First-principles data

Q: What does r2SCAN meta-GGA give for CrRuAl<sub>3</sub> [Cmcm, orthorhombic]?
A: The net magnetic moment per f.u. is 0.00 Bohr magnetons.

Q: What does r2SCAN meta-GGA give for Fe<sub>2</sub>Rh<sub>4</sub>ZnGa [P4/mmm, tetragonal]?
A: The net magnetic moment is 9.05 μB per formula unit.

Task: estimate the r2SCAN0 result for LiSr<sub>15</sub>(O<sub>2</sub>)<sub>16</sub> [P1, triclinic] (remark: the magnetic order is undecided).
Answer: total magnetic moment per formula unit 1.00 μB

Q: What does r2SCAN+U give for Lu<sub>2</sub>NiO<sub>4</sub> [Pnma, orthorhombic] (remark: the magnetic order is undecided)?
A: The net moment per formula unit is 0.00 μB.

Task: estimate the r2SCAN meta-GGA result for RbReO<sub>4</sub> (rubidium perrhenate) [I4<sub>1</sub>/a, tetragonal].
Answer: total magnetic moment 0.00 μB per formula unit

Task: estimate the r2SCAN meta-GGA result for TaMo<sub>2</sub>Fe<sub>9</sub> [R-3m, rhombohedral].
Answer: net magnetic moment per f.u. 21.17 Bohr magnetons

Q: What does r2SCAN meta-GGA give for Cs<sub>3</sub>Cu<sub>2</sub>AuSb<sub>2</sub> [C2/m, monoclinic]?
A: The magnetic moment is 0.00 μB per formula unit.

Q: What does r2SCAN meta-GGA give for ThMn<sub>4</sub>Sb<sub>12</sub> [Im-3, cubic]?
A: The total magnetic moment is 0.00 μB per formula unit.